Calculated properties

## HgBiAs (space group R3m)
r²SCAN+rVV10 results
⟨ε<sub>2</sub>^inter⟩ (800–2500 nm): 10